Simulation summary

Q: What does r2SCAN give for Li2BaTiO4 (space group I-42m)?
A: The conventional cell volume is 212.6 Å³, the number of formula units Z is 2 and the volume per atom is 13.29 Å³.

Task: estimate the r2SCAN result for Ba5Au2Zn5 (space group C2/m).
Answer: conventional cell volume 774.2 Å³ and number of formula units Z 2

Task: estimate the GFN1-xTB (tight binding) result for bromargyrite (AgBr).
Answer: conventional cell volume 201.1 Å³, number of atoms in the cell 8 and volume per atom 25.13 Å³

Task: estimate the r2SCAN result for V4SiGe3 (space group R3).
Answer: conventional cell volume (hexagonal axes) 334.0 Å³, number of formula units Z 3 and volume per atom 13.92 Å³